Calculated properties

Q: What does r²SCAN give for NiCaAs2 in Cmcm?
A: The elastic tensor component C11 is 114 GPa, the elastic tensor component C12 is 59.1 GPa, the elastic tensor component C13 is 59.4 GPa, the elastic tensor component C22 is 156 GPa, the elastic tensor component C23 is 69.1 GPa and the elastic tensor component C33 is 129 GPa.

Q: What does r²SCAN give for La2Pd6In in P-3m1?
A: The elastic tensor component C11 is 172 GPa, the elastic tensor component C12 is 79.4 GPa, the elastic tensor component C13 is 80.9 GPa, the elastic tensor component C33 is 128 GPa, the elastic tensor component C44 is 21.8 GPa and the elastic tensor component C14 is 6.8 GPa.

Q: What does r²SCAN give for SrMgCu in C2/m?
A: The elastic tensor component C11 is 45.9 GPa, the elastic tensor component C12 is 25.5 GPa, the elastic tensor component C13 is 17.2 GPa, the elastic tensor component C22 is 56.1 GPa, the elastic tensor component C23 is 19.9 GPa and the elastic tensor component C33 is 46.9 GPa.

Task: estimate the r²SCAN result for Ba4GeN4 in P-1.
Answer: elastic tensor component C11 79.6 GPa, elastic tensor component C12 34.2 GPa, elastic tensor component C13 44.4 GPa, elastic tensor component C22 93.6 GPa, elastic tensor component C23 45.0 GPa and elastic tensor component C33 102 GPa